{"compound": "B1 KF(100)/cubic SrTiO3(100) junction, coincidence cell 3", "method": "r²SCAN+rVV10 with HSE06 band edges", "valence band offset Ev(KF) − Ev(SrTiO3) [eV]": -3.01, "conduction band offset Ec(KF) − Ec(SrTiO3) [eV]": 2.06}
{"compound": "BaSrZn2Ge2", "space_group": "P-3m1, #164", "method": "r²SCAN", "real dielectric function ε1(633 nm)": 4.1, "dielectric loss factor ε″ at 633 nm wavelength": 20}
{"compound": "La2MnVO6", "space_group": "P2_1/c, #14", "method": "r²SCAN+U", "average frequency weighted by the La partial VDOS [cm-1]": 123, "average frequency weighted by the Mn partial VDOS [cm-1]": 216, "average frequency weighted by the V partial VDOS [cm-1]": 305, "average frequency weighted by the O partial VDOS [cm-1]": 365}
{"compound": "BiSb3", "space_group": "Pmm2, #25", "method": "r²SCAN+rVV10", "principal component of the electric field gradient at the bismuth site [×10²¹ V/m²]": 5.21, "η of the EFG at Bi": 0.72, "magnitude of e²qQ/h at the Bi site [MHz]": 53.1, "highest Bi NQR frequency [MHz]": 8.47}
{"compound": "Hf4Mo2C3As3", "space_group": "C2/c, #15", "method": "r²SCAN", "Hf 5d electron count per atom (filled states)": 3.0, "Mo 4d electron count per atom (filled states)": 5.1, "EF-referenced center of mass of the occupied Mo 4d partial DOS [eV]": -3.35, "C 2p electron count per atom (filled states)": 3.3, "EF-referenced center of mass of the occupied C 2p partial DOS [eV]": -4.25, "As 4s electron count per atom (filled states)": 1.5}
{"compound": "SrSeO4", "space_group": "Cmce", "method": "r²SCAN", "Se 4p electron count per atom (filled states)": 1.4, "occupied Se 4p band centre relative to the VBM [eV]": -5.03, "O 2p electron count per atom (filled states)": 5.0, "occupied O 2p band centre relative to the VBM [eV]": -1.87}
{"compound": "ThRu2Ge2", "space_group": "I4/mmm", "method": "r²SCAN", "electronic density of states N(EF) with SO coupling [per eV per atom]": 0.46}
{"compound": "Sc3Zr3PdTe2", "space_group": "P-62m", "method": "r²SCAN", "plasma frequency [eV]": 3.03, "root mean square (RMS) electron velocity on the Fermi surface [×10⁵ m/s]": 3.36, "resistivity–mean free path product (ρλ) [×10⁻¹⁶ Ω m²]": 18.2, "ωp,min [eV]": 1.93, "maximum plasma energy ħω_p [eV]": 4.49, "product of bulk resistivity and mean free path (ρ0λ) along the optimal axis [×10⁻¹⁶ Ω m²]": 8.28}
{"compound": "Ba3MnSb2O9", "space_group": "C2/c", "method": "r²SCAN+U", "vibrational free energy at 50 K [meV/atom]": 55, "vibrational free energy at 100 K [meV/atom]": 52, "vibrational free energy at 200 K [meV/atom]": 38, "vibrational free energy at 298 K [meV/atom]": 16, "vibrational free energy at 600 K [meV/atom]": -89, "vibrational free energy at 1000 K [meV/atom]": -286}
{"compound": "La4AsP3", "space_group": "Cmmm", "method": "r²SCAN+rVV10", "interband imaginary permittivity ε″ at 3 eV": 7.8, "interband imaginary permittivity ε″ at 5 eV": 7.0}
{"compound": "Sr4Th3PuN8", "space_group": "R-3m, #166", "method": "r²SCAN", "me* [m_0]": 8.50}
{"compound": "CaFeSiO5", "space_group": "C2/c, #15", "method": "r²SCAN+U", "antiferromagnetic transition temperature [K]": 50, "mean-field critical temperature [K]": 76, "paramagnetic Curie–Weiss temperature [K]": 34, "magnon energy bandwidth [meV]": 16, "maximum magnon propagation speed [km/s]": 2.7, "magnon velocity (minimum) [km/s]": 1.5}
{"compound": "InAl4N5", "space_group": "Cmc2_1, #36", "system": "temperature: 300, grain: 20", "method": "HSE06", "lattice thermal cond. κ_latt ∥ c (T = 300 K, HSE06, Boltzmann eq.) [W/m-K]": 79.84}
{"compound": "Au2SbF8", "space_group": "C2/m, #12", "method": "r²SCAN+rVV10", "reflectance at 450 nm [%]": 22, "reflectance at 550 nm [%]": 6, "reflectance at 633 nm [%]": 26, "reflectance at 650 nm [%]": 29}
{"compound": "Sc2Mg8Ag", "space_group": "P4/mmm", "method": "r²SCAN", "bulk modulus B [GPa]": 46}
{"compound": "BaPtAg2", "space_group": "R3m, #160", "method": "r²SCAN", "electronic density of states N(EF) with SO coupling [per eV per atom]": 0.40}